r2SCAN predicts that Ca4Pt [Pm-3m] has a states at the Fermi level of 0.61 per eV per atom.
r2SCAN gives Sc₄Mn₂Zn₃C₃ [#15] a states at the Fermi level of 0.27 per eV per atom.
r²SCAN+rVV10 predicts that NaTcH₂Cl₈ [#12] has a states at the Fermi level of 0.31 per eV per atom.
r2SCAN gives La₂Ir₂In [#71] a states at the Fermi level of 0.69 per eV per atom.
r2SCAN gives V₂MnFe [#225] a states at the Fermi level of 0.40 per eV per atom.
r²SCAN+U predicts that Ag4Ni2F9 [C2/c] has a states at the Fermi level of 0.47 per eV per atom.
r2SCAN gives GdYbRh₂B₂N₂ [#99] a states at the Fermi level of 0.67 per eV per atom.
r²SCAN+U gives LaW₄O₁₂ [#229] a states at the Fermi level of 0.20 per eV per atom.